* hexagonal Ga2Pd6As in P-62m: DFT-r2SCAN hull distance 7 meV per atom, E_coh 4.25 eV atom⁻¹, DOS at the Fermi level 0.35 per eV per atom, Sommerfeld parameter γ from the bare DOS at E_F 7.29 mJ/(mol K²), ρ 10.45 g/cm³